{"formula": "La3Cu9Zn2", "sg": "Immm", "xc": "linear response in r²SCAN", "electron-phonon coupling constant": 0.54}
{"formula": "Ti2NbIn", "sg": "P4/mmm", "xc": "DFT-PBEsol", "mean density of states in a window of roughly ±0.2 eV centred on E_F [states/eV per atom]": 0.995, "Fermi-surface average of v_F [10⁵ m/s]": 3.271, "modulus of rigidity (Hill average) [GPa]": 54.60, "isotropic Young's modulus in the Voigt–Reuss–Hill (VRH) scheme [GPa]": 142.4, "elastic tensor component C11 [GPa]": 176.6, "elastic tensor component C12 [GPa]": 107.9}
{"formula": "intermetallic HoAu2", "sg": "I4/mmm", "xc": "OFR2", "formation energy from the elements [eV per atom]": -0.92}
{"formula": "cesium holmium yttrium selenide (Cs4HoY3Se8)", "sg": "R-3m", "xc": "r²SCAN+rVV10", "energy above hull (E_hull) [meV/atom]": 1, "mass per unit volume [g/cc]": 5.20}
{"formula": "La2ZnO2", "sg": "I4/mmm", "xc": "DFT-r2SCAN", "bulk modulus [GPa]": 57}
{"formula": "LiMg2RuH7", "sg": "P63/mmc", "case": "interstitial H, in equilibrium with the phases into which the crystal would decompose", "xc": "r²SCAN with HSE06 band edges", "formation energy with the Fermi level at midgap [eV]": 0.72}
{"formula": "intermetallic Mg5Pt3", "sg": "C2/m", "xc": "DFT-r2SCAN", "Im ε_inter at ħω = 0.5 eV": 123, "Im ε_inter at ħω = 0.75 eV": 71, "Im ε_inter at ħω = 1 eV": 38, "Im ε_inter at ħω = 1.25 eV": 25, "Im ε_inter at ħω = 1.5 eV": 19, "Im ε_inter at ħω = 2 eV": 10}
{"formula": "wurtzite-stannite Cu2ZnGeS4", "case": "p-type carriers", "xc": "r²SCAN+SOC", "remark": "The undoped crystal's own electrons and holes change the coefficient by 10 μV/K or more up to 10¹⁸ per cm³ at 900 K, and the second set's often at heavier doping and lower temperature too. Those values hang on the gap, and on giving electrons and holes the same relaxation time. r2SCAN usually makes a gap too narrow. HSE06 gives these bands a gap of 1.77 eV", "Seebeck coefficient α for a doping density of 1e+18/cm³ at 600 K [uV/K]": 622, "Seebeck coefficient α for a doping density of 1e+19/cm³ at 600 K [uV/K]": 425, "Seebeck coefficient α for a doping density of 1e+20/cm³ at 600 K [uV/K]": 240, "Seebeck coefficient α for a doping density of 1e+21/cm³ at 600 K [uV/K]": 113}
{"formula": "lanthanum niobium fluoride (LaNbF7)", "sg": "P-1", "xc": "r²SCAN+rVV10", "cell volume per atom [Å^3/atom]": 12.6}
{"formula": "strontium platinum silicide (Sr3Pt2Si2)", "sg": "Immm", "xc": "DFT-r2SCAN", "C_abs/V of a small sphere in water (400–700 nm) [μm²/μm³]": 25, "C_abs/V of a small sphere in water (700–1350 nm) [μm²/μm³]": 4.6}
{"formula": "LaNiGeSi2", "sg": "I4mm", "xc": "DFT-r2SCAN", "formation energy from the elements [eV per atom]": -0.64}
{"formula": "Tl4AtBr3", "sg": "Cmmm", "xc": "r²SCAN+rVV10", "cell volume per atom [Å^3/atom]": 38.0}